r²SCAN run on CsCl-type LaMg finished: magnetization M = 0.00 μB/atom